Computed values

crystal & space group & method & in-plane (ab) hole effective mass [m0] & c-axis hole effective mass [m0] \\
\hline
trigonal Hg1 Mg1 Te2 & P3m1, No. 156 & r2SCAN+rVV10 & 0.56 & 2.2 \\